Simulation summary

SnPb2TeO4Br2 (space group Amm2) / PET-OMat-S (machine-learned potential) / volume of the unit cell 421.2 Å³ / number of atoms in the cell 20
AgScSeS (space group R3m) / r²SCAN / unit cell volume (hexagonal axes) 268.4 Å³ / number of formula units Z 3